Computed values

crystal & space group & theory & ρ(T = 600 K) calculated within DMFT [micro-ohm cm] \\
\hline
Al8Mn4Y & I4/mmm & r2SCAN+DMFT at 600 K with a fixed double counting, paramagnetic, with an assumed rate for phonons & 99 \\